Simulation summary

formula & symmetry & theory & remark & result \\
\hline
BIr2Sm & P6222 & PBE & 4f moments left out & magnetic moment 0.00 μB/formula unit \\
Ca2Fe2LiN3 & C2/c & r2SCAN & - & magnetic moment 0.00 μB per formula unit \\
CoMn2Zn & F-43m & optB88-vdW & not the ground state & total spin moment 7.01 μB per formula unit \\
Ni3Cu2Pb & P4/nmm & r2SCAN & the magnetic order is undecided & net moment per formula unit 1.87 μB \\
Cs4NiO4 & C2/m & r2SCAN & another spin order may be lower & total magnetic moment 2.00 μB/formula unit \\
Ni4Pt2W3 & Immm & r2SCAN & - & total magnetic moment 0.00 μB per formula unit \\
ScTaBe2B2 & P-3m1 & r2SCAN & - & M_tot per f.u. 0.00 Bohr magnetons \\
CaAl2Si2-type As2BaCd2 & - & r2SCANh & - & total spin moment per formula unit 0.00 μB \\
Ti2AlC MAX phase & P63/mmc & PBE0 & - & total spin moment 0.23 μB per formula unit \\
RbBa2PuI8 & P2/m & r2SCAN+U & - & net magnetic moment 5.00 μB per formula unit \\
CuGaMnO4 & Imma & r2SCAN+rVV10 & - & M_tot 3.00 μB per formula unit \\
CsIO3 (cesium iodate) & R3m & r2SCANh & - & total spin moment 0.00 μB/formula unit \\